With HSE12s, we obtain for ZrRh₆Ge₄ (P6̄m2) a density of states within about 0.4 eV of the Fermi level of 0.327 states/eV per atom. With r²SCAN, we obtain for Ca₄LaYSe₆ (C2/m) a density of states within about 0.4 eV of the Fermi level of 0.265 states/eV per atom, a highest zone-centre vibration of the computed cell of 243.5 cm⁻¹ and an energy of mixing from Ca2LaSe3 and Ca2YSe3 in the P-3m1 structure of 4.621 meV/atom. With PBEsol, we obtain for a substitutional Ni impurity at the Pd site (4-fold site) in palladium silicide (P31m) (1 out of 18) a density of states within about 0.4 eV of the Fermi level of 0.229 states/eV per atom. With HSE12s, we obtain for a neutral C monovacancy (site 1 of 3) in Zr₈C₄O (P4̄m2) (26-atom host supercell) a density of states within about 0.4 eV of the Fermi level of 0.423 states/eV per atom. Calculations on ZrTi₅S₈ (Cmmm) with BEEF-vdW yield a density of states within about 0.4 eV of the Fermi level of 0.778 states/eV per atom. With r²SCAN+SOC, we obtain for BaCa₃Zn₄Ge₄ (C2/m) a density of states within about 0.4 eV of the Fermi level of 0.195 states/eV per atom. With LDA, we obtain for a substitutional Ru impurity at the Nb site in 2H-niobium disulfide (P6₃/mmc) (1 out of 8) a density of states within about 0.4 eV of the Fermi level of 0.459 states/eV per atom. Calculations on Sr2Au4ZnAgAl4 (C2/m) (at 0.5 GPa) with r²SCAN yield a density of states within about 0.4 eV of the Fermi level of 0.302 states/eV per atom. With HSE06, we obtain for Ir₂BC₃ (Fmm2) a density of states within about 0.4 eV of the Fermi level of 0.107 states/eV per atom, a shear modulus (Hill average) of 244.8 GPa, a Young's modulus (Hill average) of 594.7 GPa, a Poisson's ratio (Hill average) of 0.214, a longitudinal speed of sound in a polycrystal of 7.057 km/s and a transverse speed of sound in a polycrystal of 4.255 km/s. With TM, we obtain for LaLuCo₂Si₂ (Imma) (uniaxial [100] strain of +2.4%) a density of states within about 0.4 eV of the Fermi level of 0.637 states/eV per atom. With HSE06, we obtain for GdInAl₂ (P4/mmm) a density of states within about 0.4 eV of the Fermi level of 0.320 states/eV per atom, a spin polarisation near the Fermi level of -10.39 % and a largest spin moment on one atom of 7.146 μB. Calculations on PdPtNi8 (P4/m) with LDA yield a density of states within about 0.4 eV of the Fermi level of 1.601 states/eV per atom, a spin polarisation near the Fermi level of -53.85 % and a largest spin moment on one atom of 0.644 μB.